Calculated properties

orthorhombic Ti<sub>6</sub>Co<sub>2</sub>Pt in Immm | DFT-r2SCAN | ρλ along the worst axis 41.8 ×10⁻¹⁶ Ω m²
tetragonal Cu<sub>2</sub>ZnGeSe<sub>4</sub>(001) on an orthorhombic Sb<sub>2</sub>S<sub>3</sub>(100) substrate | r²SCAN+rVV10 | work of separation 0.41 J/m^2 | shortest distance across the interface 2.22 Å | interfacial dipole energy 0.38 eV
trigonal Pt<sub>5</sub>Se<sub>6</sub>Te<sub>4</sub> in P3m1 | rVV10 | near-Fermi-level density of states (DOS, window half-width ≈ 0.4 eV) 0.360 states/eV per atom
trigonal Sn<sub>2</sub>Sb<sub>2</sub>Se<sub>5</sub> in P-3m1 | r²SCAN+rVV10 | C<sub>11</sub> 88.5 GPa | C<sub>12</sub> 26.8 GPa | C<sub>13</sub> 25.2 GPa | C<sub>33</sub> 47.4 GPa | C<sub>44</sub> 27.6 GPa | C<sub>14</sub> -12.6 GPa
monoclinic Ca<sub>3</sub>Ag<sub>4</sub>Ga<sub>2</sub> in C2/m | DFT-r2SCAN | Ca 3d partial density of states at the Fermi level per eV per Ca atom 0.39 | Ag 4d partial density of states at the Fermi level per eV per Ag atom 0.044 | Ga 4s partial density of states at the Fermi level per eV per Ga atom 0.040 | Ga 4p partial density of states at the Fermi level per eV per Ga atom 0.82
monoclinic Pt<sub>4</sub>S<sub>5</sub>Te<sub>3</sub> in Pm | r²SCAN+rVV10 (remark: doubtful: it includes the strain energy of another functional's geometry) | formation enthalpy -0.44 eV/atom
NaAc2WO6 in R-3 | r²SCAN+U | μ_W 0.43 Bohr magnetons
PbAs2O6 in P-31m | DFT-r2SCAN | ratio of bulk modulus to shear modulus 2.09 | longitudinal wave speed c<sub>L</sub> 5.68 km s⁻¹ | shear sound velocity 3.07 km s⁻¹ | average speed of sound 3.42 km s⁻¹ | Θ<sub>D</sub> 437 K | minimum lattice contribution to the thermal conductivity 1.2 W/m-K
monoclinic Li<sub>6</sub>SeBr<sub>2</sub>Cl<sub>2</sub> in C2/m | r²SCAN shifted to the HSE06 gap | n(0) 1.68 | electronic contribution to the dielectric constant 2.82 | index of refraction at 589 nm 1.71 | double refraction at long wavelengths 0.012 | Δn(589 nm) 0.016 | Abbe value 32
Y2RhZn2 in C2/c | DFT-r2SCAN | C<sub>46</sub> 2.8 GPa
monoclinic gallium niobate (GaNbO<sub>4</sub>) in C2/m, neutral vacancy on the oxygen sublattice (V<sub>O</sub>), 4i site at (0.14, 0, 0.02), O-rich conditions | DFT-r2SCAN | defect formation energy 5.37 eV
hexagonal LiRh in P-6m2 | DFT-r2SCAN | antiferromagnetic transition temperature 162 K | T<sub>MF</sub> 214 K | asymptotic Curie temperature 196 K | bandwidth of the spin-wave dispersion 459 meV | largest spin-wave velocity 27 km s⁻¹ | spin-wave velocity along the slowest direction 8.5 km s⁻¹
Be3Nb in R-3m, neutral Be vacancy (site 3 of 3), 48-atom cell, Nb-rich | DFT-PBEsol | defect formation energy 2.38 eV
hexagonal SrRhZn in P-6m2 | HSEsol (remark: without LO-TO splitting) | highest optical phonon frequency at Γ 229 cm-1
CuAlTeSe in I212121, at 600 K | DFT-r2SCAN | κ<sub>L</sub> 2.2 W/m-K | lattice thermal conductivity without isotope scattering 2.2 W/m-K | κ<sub>L</sub> at 100 nm grain size 1.4 W/m-K | thermal diffusivity α (lattice only) 1.4 mm²/s | ρc_v 1.66 MJ/(m³ K) | heat-capacity-weighted mean anharmonic linewidth relative to frequency (%) 4.7
Y3ReC3 in Cmcm | DFT-r2SCAN | mean Bader charge on yttrium atoms 1.75 e | mean Bader charge on rhenium atoms 0.25 e | mean Bader charge on carbon atoms -1.84 e
orthorhombic InB<sub>3</sub>Sb<sub>2</sub>As<sub>2</sub> in Amm2 | HISS | near-Fermi-level density of states (DOS, window half-width ≈ 0.2 eV) 0.071 states/eV per atom
hexagonal SrPd<sub>5</sub>(0001) on a cubic Ge(111) substrate | r²SCAN+rVV10 (remark: this method failed a lab check: work of separation) | work of separation 2.89 J/m^2
In6PSb4As in C2 | DFT (LDA) (remark: doubtful: it includes the strain energy of another functional's geometry) | formation enthalpy -0.12 eV/atom
monoclinic AgAsS<sub>2</sub> in C2/c | DFT-r2SCAN | K<sub>0</sub> 23 GPa
rhombohedral C<sub>9</sub>H<sub>21</sub>ClF<sub>3</sub>N<sub>3</sub>Si in R3c | r²SCAN+rVV10 | electron density-of-states effective mass 2.0 m_e | effective density of states in the conduction band at 300 K 7.3e+19 cm^-3 | splitting between the lowest and second-lowest conduction bands 0.04 eV | hole density-of-states effective mass 31 m_e | 300 K effective density of valence-band states N<sub>V</sub> 4.3e+21 cm^-3 | energy separation between the two highest valence bands 0.00 eV
ScIn2AlN4 in R-3m | DFT-PBEsol | K<sub>0</sub> 204 GPa
monoclinic GaAlSe<sub>3</sub> in Cc, 600 K | r²SCAN+rVV10 | phonon thermal conductivity in the a direction inside one 100 nm grain 2.0 W/m-K | intragrain lattice thermal conductivity along b for a grain size of 100 nm 1.6 W/m-K | lattice thermal conductivity κ<sub>L</sub> of an individual 100 nm crystallite along the c axis 2.3 W/m-K
LaLuO<sub>3</sub> in Ia-3, statistically disordered mixed crystal | DFT-r2SCAN | formation enthalpy -3.73 eV/atom